DFT results

V2MoCrN4 (P-6m2), on the lattice of Ta2MoCrN4 / AM05 / density of states within about 0.2 eV of the Fermi level: 0.592 states/eV per atom
LaBiO₃ (C2/m) / PBEsol (remark: doubtful: two programs disagree under PBEsol) / mean electron effective mass: 0.64 electron masses
FeTi5(PO4)6 (P1) / HSE06 / computed least direct gap: 1.32 eV
CdZnMnTe3 (Imm2) / r2SCAN+rVV10 shifted to the HSE06 gap / computed onset above band gap: 0.05 eV / onset of direct absorption at 10 per μm: 3.09 eV / direct absorption at 589 nm: 0.00 per μm / efficiency of an ideal solar cell 0.5 μm thick by direct absorption: 15.2 %
PbBiF₅ (P1) / r²SCAN / electrons per atom (filled shells, Bi 6p): 1.0 / band centre from the valence band top (filled shells, Bi 6p): -3.99 eV / electrons per atom (filled shells, F 2p): 5.6 / band centre from the valence band top (filled shells, F 2p): -2.61 eV
CsZn4(BO3)3 (P2/c) / r²SCAN / computed band gap: 3.50 eV
RuIrO₄ (Pmn2₁), -1.2% equibiaxial strain in (001) / PBEsol+DMFT / largest lasting moment of a d shell in the paramagnet: 0.374 μB / largest instantaneous moment of a d shell: 1.525 μB / mass enhancement of the quasiparticles: 1.220
Sc2Pd4ZnSn (R-3m) / r²SCAN / width of hyperbolic range: 0.00 eV / mean interband ε2 from 800 to 2500 nm: 40
ordered GeTe₁.₇₅Se₀.₂₅ (P3m1) / PBEsol / bulk modulus: 56 GPa
RbGdP₂Se₆ (P2₁) / r2SCAN+rVV10 / nearest neighbours (P–Se): 2.13 Å / nearest neighbours (Gd–Se): 2.99 Å / nearest neighbours (Rb–Se): 3.36 Å
NdMgGa (P6̄2m) / r²SCAN / mean Bader basin volume (Nd): 23.7 Å³ / mean Bader basin volume (Mg): 9.0 Å³ / mean Bader basin volume (Ga): 40.0 Å³
SiO₂(001) (P4₁2₁2)/cubic PbF₂(111) / r2SCAN+rVV10 with HSE06 band edges / valence offset (film less substrate): -1.26 eV